CuMn3Cr2(PO4)6 in P1
functional: r²SCAN+U
density: 3.59 g/cm^3

uranium zirconium antimonide U3ZrSb5 in P6_3/mcm
functional: r²SCAN+rVV10
density: 10 g/cm^3